compound & space group & theory & remark & result \\
\hline
gamma-copper monobromide & F$\bar{4}$3m, #216 & DFT-PBEsol & - & unit cell volume 175.9 Å³; number of formula units Z 4 \\
K$_2$YScTe$_4$ (potassium yttrium scandium telluride) & P2/m, #10 & DFT-r2SCAN & - & unit cell volume 273.6 Å³; number of atoms in the cell 8 \\
Sr3NpO6 & R-3 & DFT-r2SCAN & - & unit cell volume (hexagonal axes) 1040 Å³; number of formula units Z 6 \\
NiPd$_2$GaTe$_2$ (nickel palladium gallium telluride) & P6$_3$/mmc, #194 & DFT-r2SCAN & - & unit cell volume 245.6 Å³; number of formula units Z 2 \\
Gd$_2$Fe$_{17}$C$_3$ (gadolinium iron carbide) & R$\bar{3}$m, #166 & DFT-r2SCAN & - & unit cell volume (hexagonal axes, 66 atoms) 829.6 Å³; volume per atom 12.57 Å³ \\
Rh1 Ru1 Sc1 Te2 Zr1 & R3m, #160 & DFT-r2SCAN & - & unit cell volume (hexagonal axes, Z = 3) 372.2 Å³; volume per atom 20.68 Å³ \\
La2Rh2Ga & Cmce & DFT-PBEsol & - & unit cell volume (20 atoms) 424.0 Å³ \\
gallium(III) fluoride & R$\bar{3}$c, #167 & DFT-PBEsol & - & unit cell volume (hexagonal axes) 283.6 Å³; number of formula units Z 6; volume per atom 11.82 Å³ \\
CaCO3 & P-1 & DFT-r2SCAN & - & unit cell volume (10 atoms) 119.8 Å³ \\
D019 Mg$_3$Sn & - & DFT-r2SCAN & - & unit cell volume (8 atoms) 177.4 Å³; volume per atom 22.18 Å³ \\
S3 Se2 Te1 Zn6 & P4/mmm, #123 & SevenNet-l3i5 (machine-learned potential) & - & unit cell volume (12 atoms) 228.2 Å³; volume per atom 19.01 Å³ \\
N1 O1 Sb1 & I2$_1$2$_1$2$_1$, #24 & DFT-PBEsol & - & unit cell volume 240.0 Å³; number of atoms in the cell 12 \\
InAl3P4 & Amm2 & DFT-HSE06 & - & unit cell volume 346.5 Å³; number of atoms in the cell 16 \\
NiSc intermetallic & Pm$\bar{3}$m, #221 & DFT (LDA) & - & unit cell volume 29.25 Å³; number of atoms in the cell 2 \\
Ge2 Pb2 Se1 Te3 & R$\bar{3}$m, #166 & DFT (LDA) & - & unit cell volume (hexagonal axes, 24 atoms) 657.1 Å³ \\
Sc2InGaO6 & P-6m2 & DFT-PBE & - & unit cell volume 123.0 Å³; number of atoms in the cell 10 \\
TaOs intermetallic & P4/mmm, #123 & DFT-PBE & - & unit cell volume (Z = 1) 32.50 Å³ \\
NaYTe$_2$ (sodium yttrium telluride) & Fd$\bar{3}$m, #227 & DFT-PBE & - & unit cell volume 2040 Å³; number of formula units Z 16; volume per atom 31.87 Å³ \\
LaIr$_3$B$_2$ (lanthanum iridium boride) & P6/mmm, #191 & DFT-r2SCAN & doubtful & unit cell volume (6 atoms) 83.61 Å³; volume per atom 13.93 Å³ \\
Sr2LaBiO6 & P21/c & DFT-r2SCAN & - & unit cell volume 317.8 Å³; number of formula units Z 2 \\
CaPrCr$_2$O$_6$ (calcium praseodymium chromium oxide) & Pmn2$_1$, #31 & PBE+U & - & unit cell volume 231.0 Å³; number of atoms in the cell 20 \\
Nb3Si3C5 & Cm & PET-OMat-S (machine-learned potential) & - & unit cell volume 240.0 Å³; number of formula units Z 2 \\
MgCdZnS$_3$ (magnesium cadmium zinc sulfide) & P6$_3$mc, #186 & DFT-PBEsol & - & unit cell volume (12 atoms) 265.0 Å³ \\
Hf$_3$ZrO$_8$ (hafnium zirconium oxide) & P$\bar{4}$m2, #115 & DFT-r2SCAN & - & unit cell volume 132.3 Å³; number of formula units Z 1 \\
As2 Ca3 Cr2 O5 Sc2 & I4/mmm, #139 & DFT-PBEsol & - & unit cell volume (28 atoms) 416.6 Å³ \\
HfNbN2 & P4/mmm & DFT-r2SCAN & - & unit cell volume 44.98 Å³; number of atoms in the cell 4; volume per atom 11.25 Å³ \\
Ge1 Lu4 O14 Sn3 & R$\bar{3}$m, #166 & DFT-PBEsol & - & unit cell volume (hexagonal axes, 66 atoms) 793.0 Å³ \\
CoMo$_{11}$ intermetallic & Immm, #71 & MACE-MPA-0 (machine-learned potential) & - & unit cell volume 368.4 Å³; number of formula units Z 2; volume per atom 15.35 Å³ \\
ordered Mg$_{0.6}$Zn$_{0.4}$O & R$\bar{3}$m, #166 & rigid-ion Morse (force field) & - & unit cell volume (hexagonal axes) 280.0 Å³; number of atoms in the cell 30; volume per atom 9.334 Å³ \\
As1 La3 S2 & Immm, #71 & r2SCAN+rVV10 & - & unit cell volume (Z = 2) 319.7 Å³ \\
Sr$_2$LaWO$_6$ (strontium lanthanum tungsten oxide) & C2/m, #12 & r2SCAN+U & - & unit cell volume (Z = 2) 301.8 Å³; volume per atom 15.09 Å³ \\
Rh$_2$Sn$_3$Pb intermetallic & Fmm2, #42 & PET-OMat-S (machine-learned potential) & - & unit cell volume 501.0 Å³; number of atoms in the cell 24 \\